First-principles data

AlB5N5Sb (space group Cm)
functional: PBE+D3(BJ)
conventional cell volume (24 atoms): 321.6 Å³
volume per atom: 13.40 Å³

Sc2Os (space group Fd-3m)
functional: r2SCAN
unit cell volume: 1843 Å³
number of formula units Z: 32

AuScSn2O6 (space group Pmm2)
functional: PET-MAD-S 1.6 (machine-learned potential)
unit-cell volume: 134.4 Å³
number of formula units Z: 1
volume per atom: 13.44 Å³

La6Ru6ZnCd2 (space group Immm)
functional: r2SCAN
cell volume V (Z = 2): 678.5 Å³